Within r2SCAN, PtLi3 (Pmmm) is found to have a cell volume V of 58.05 Å³ and a number of formula units Z of 1.